DFT results

Q: What does r2SCAN+U give for terbium iron garnet (Tb3Fe5O12) (remark: 4f moments left out)?
A: The spin moment of Fe is 3.98 μB.